First-principles data

Ba2RhIn2 (space group C2/m) | r²SCAN | Ba 5d contribution to N(E_F) in states per eV per Ba atom 0.48 | Rh 4d contribution to N(E_F) in states per eV per Rh atom 0.50 | In 5s contribution to N(E_F) in states per eV per In atom 0.047 | In 5p contribution to N(E_F) in states per eV per In atom 0.68
Al2FeY6 (space group No. 189) | r²SCAN | Y 4d contribution to N(E_F) in states per eV per Y atom 0.69 | Fe 3d contribution to N(E_F) in states per eV per Fe atom 0.47 | Al 3p contribution to N(E_F) in states per eV per Al atom 0.47
PaAgCsSe4 (space group No. 11) | r2SCAN+rVV10 | Ag 4d contribution to N(E_F) in states per eV per Ag atom 0.022 | Pa 6d contribution to N(E_F) in states per eV per Pa atom 0.035 | Pa 5f contribution to N(E_F) in states per eV per Pa atom 0.44 | Se 4p contribution to N(E_F) in states per eV per Se atom 0.077
Ga8Ag3Ca3 (space group No. 71) | r²SCAN | Ca 3d contribution to N(E_F) in states per eV per Ca atom 0.27 | Ag 4d contribution to N(E_F) in states per eV per Ag atom 0.047 | Ga 4s contribution to N(E_F) in states per eV per Ga atom 0.039 | Ga 4p contribution to N(E_F) in states per eV per Ga atom 0.24